With PET-OMAD-S (machine-learned potential), we obtain for hexagonal In2PtZn (P6_3/mmc, no. 194) a heat of formation of -0.24 eV per atom.